DFT results

formula & space group & theory & result \\
\hline
yttrium cobalt boride (YCo$_{12}$B$_6$) & R$\bar{3}$m & r2SCAN & bulk modulus B$_0$ 214 GPa \\
Fr$_3$TeF$_8$ & I$\bar{4}$2m & r2SCAN & principal EFG component V$_{zz}$ at the Te site -2.87 ×10²¹ V/m²; η$_Q$(Te) 0.00 \\